Simulation summary

Crystal	Symmetry	Method	Result
monoclinic Ta2ZrO7	C2	DFT-r2SCAN	unit cell volume (Z = 2) 280.0 Å³; volume per atom 14.00 Å³
Hf3O	P6322	DFT-PBEsol	unit-cell volume 133.2 Å³; number of formula units Z 2; volume per atom 16.65 Å³